Simulation summary

- BiZn2ScO6 (R3): DFT-r2SCAN Bi phonon band center 159 1/cm, Zn phonon band center 166 1/cm, Sc phonon band center 270 1/cm, O phonon band center 412 1/cm
- tetragonal Rb2TeI6 (P4/mnc): r2SCAN+rVV10 (remark: has imaginary modes; without LO-TO splitting) highest Γ-point phonon frequency 158 1/cm
- α-calcium fluoride, Mg(Ca): r2SCAN with HSE06 band edges (remark: further charges may be stable) transition level ε(0/2−) measured from the VBM 9.23 eV, transition level ε(0/2−) measured down from the CBM 0.22 eV
- CaMnO3 (calcium manganite) (Pnma, #62): r2SCAN+U shifted to the HSE06 gap computed optical absorption onset relative to E_g 0.02 eV, direct-transition absorption onset at α = 10 × 10⁴ cm⁻¹ 2.66 eV, coefficient of direct absorption for 589 nm light 0.00 per μm, maximum theoretical PV efficiency for a 0.5-micrometer-thick absorber (direct absorption only) 11.2 %
- triiron silicide (111) on molybdenum diselenide (0001): r2SCAN+rVV10 (remark: this method failed a lab check: work of separation) work of separation per unit area 1.31 J m-2
- VMn2O5 (C2/c, #15): Boltzmann equation in r2SCAN+U (remark: without scattering by spins) ratio of κ_ph along the most conductive direction to that along the least conductive (300 K, Boltzmann equation, r²SCAN+U) 1.87, lowest directional κ_L at room temperature (r2SCAN+U, phonon BTE) 2.61 W/m-K, directionally averaged κ_L at room temperature (BTE, r2SCAN+U) 3.62 W/m-K, average lattice thermal conductivity at room temperature for a grain size of 50 nm (r2SCAN+U) 2.7 W/m-K
- half-Heusler IrHfSb, gap: HSE06, wavelength: 262, period: 100, width: 30, height: 150: Meep, on r2SCAN+rVV10 with the gap of HSE06 WGP ER (λ = 262 nm) 42.0 dB, wire-grid polarizer transmittance at 262 nm 45 %
- ErYbLi2F8 (I-4, #82): DFT-r2SCAN (remark: 4f moments left out) max. atomic spin moment m_s 2.926 Bohr magnetons